Computed values

| Compound | Space group | System | Method | Remark | Result |
|---|---|---|---|---|---|
| AgBaTeF | P4/nmm | - | r2SCAN+rVV10 | - | E_above_hull 0.0 meV atom⁻¹; cohesive energy 4.41 eV atom⁻¹; mass per unit volume 6.65 g/cm3; E$_{form}$ (SOC) -2.209 eV atom⁻¹ |
| Pb2WO5 | C2/m | - | r2SCAN+U | - | magnetization M 0.0 μB/atom |
| Sr$_6$AsP$_2$N | P2$_1$/c | - | r2SCAN+rVV10 | - | mean atomic volume 29 Å^3/atom |
| InAlSb2 | R3m | - | SevenNet-0 (machine-learned potential) | - | lowest zone-centre optic mode frequency (negative when imaginary) 29.67 cm⁻¹ |
| Zn$_2$LaMg$_2$ | - | (100)-oriented film, slab thickness of about 9 Å, surface indexed in the ordered cell | HISS | - | vacuum work function 3.3 eV |
| TaTiScO$_6$ | P4$_2$nm | hole-type charge carriers | HSE06 with spin–orbit coupling | - | Seebeck coefficient S at T = 900 K and doping concentration 1e+18 cm⁻³ 719 uV/K; Seebeck coefficient S at T = 900 K and doping concentration 1e+19 cm⁻³ 520 uV/K; Seebeck coefficient S at T = 900 K and doping concentration 1e+20 cm⁻³ 324 uV/K; Seebeck coefficient S at T = 900 K and doping concentration 1e+21 cm⁻³ 143 uV/K |
| AlPd$_7$ | I4/mmm | biaxially strained by -1.6% in the (001) plane | GFN1-xTB (tight binding) | - | E$_{strain}$ 1.910 meV atom⁻¹; average in-plane stress (tensile positive) -1.946 GPa |
| ordered Mg$_{0.8}$Hg$_{0.2}$O | R-3m | - | r²SCAN | - | mass per unit volume 5.86 g/cm3; E$_{hull}$ (compound itself excluded from the hull) 24 meV atom⁻¹; cohesive energy 4.59 eV atom⁻¹ |
| Ir$_4$Fe$_3$Si | I4/mmm | - | PBEsol | - | heat of formation -0.2 eV atom⁻¹ |
| HfTi4N4 | I4/m | - | r²SCAN | - | interband ε$_2$ at 0.5 eV 63; interband ε$_2$ at 0.75 eV 44; interband ε$_2$ at 1 eV 33; interband ε$_2$ at 1.25 eV 33; interband ε$_2$ at 1.5 eV 33; interband ε$_2$ at 2 eV 25 |
| InLa$_3$ | I4/mmm | - | r²SCAN | - | DOS at E$_F$ 1.29 per eV per atom |
| CsClF$_6$ | R-3 | - | mBJ | - | median of the energy distribution of optical transitions 8.216 eV |
| ordered Mg$_{2.5}$Zn$_{2.5}$Pd | Immm | - | r²SCAN | - | elastic constant C$_{11}$ 125 GPa; elastic constant C$_{12}$ 28.0 GPa; elastic constant C$_{13}$ 66.1 GPa; elastic constant C$_{22}$ 131 GPa; elastic constant C$_{23}$ 58.8 GPa; elastic constant C$_{33}$ 117 GPa |
| MoBiO$_4$ | Pnc2 | - | r2SCAN+U | - | shear modulus of elasticity 42.7 GPa; Young modulus 114 GPa; ν 0.33; mass per unit volume 7.78 g/cm3; bulk modulus B 105 GPa; universal elastic anisotropy index 1.3 |
| Y$_3$CSb | P4/mbm | - | r²SCAN | - | volume-normalized absorption cross section of a small nanosphere in water (400–700 nm) 18 μm²/μm³; volume-normalized absorption cross section of a small nanosphere in water (700–1350 nm) 8.5 μm²/μm³ |
| Fe$_4$Cr | Fmmm | - | r²SCAN | - | mean atomic volume 12 Å^3/atom |
| BiGa | P2$_1$/m | - | r2SCAN+rVV10 | - | hyperbolic window width 0.00 eV; average interband ε₂ between 800 and 2500 nm 46 |
| CaC2-type BaC$_2$ | - | CB electrons | r2SCAN with spin–orbit coupling | - | peak relaxation-time-normalized power factor at 300 K 7.4 ×10¹⁰ W/(m K² s); peak relaxation-time-normalized power factor at 600 K 21 ×10¹⁰ W/(m K² s); peak relaxation-time-normalized power factor at 900 K 38 ×10¹⁰ W/(m K² s) |
| ScAuSrTe$_3$ | P2$_1$/m | V$_{\mathrm{Te}}$ center, 2e position (0.71, 0.25, 0.46), grown under conditions most conducive to this defect | r2SCAN+rVV10 with HSE06 band edges | further charges may be stable | formation energy at the VBM for charge state +2 2.12 eV; formation energy at the VBM for charge state 0 1.33 eV |
| Cu$_8$V | I4/mmm | uniaxial [001] strain of +1.5% | r²SCAN | not the ground state | mean atomic volume 12 Å^3/atom |
| SnNa$_4$Se$_4$ | P-42$_1$c | - | r2SCAN and r2SCAN+rVV10 | - | ordinary refractive index 2.115; refractive index for light polarized along the c axis 2.096 |
| FeMgF$_4$ | Cmmm | (110) face, F termination above Mg and, on the other side, F termination above Fe | r2SCAN+U | - | surface energy averaged over both terminations 0.88 J/m²; occupied surface-state energy relative to the VBM 0.29 eV; azimuthally averaged mean surface stress (tensile > 0) 0.6 N/m |
| CoLaGe | P4/nmm | (001) face | r²SCAN | - | vacuum work function 1.9 eV |
| Ni$_9$Ta$_2$La | R-3m | - | r²SCAN | - | La 5d contribution to N(E$_F$) in states per eV per La atom 0.38; La 4f contribution to N(E$_F$) in states per eV per La atom 0.047; Ta 5d contribution to N(E$_F$) in states per eV per Ta atom 1.08; Ni 3d contribution to N(E$_F$) in states per eV per Ni atom 0.51 |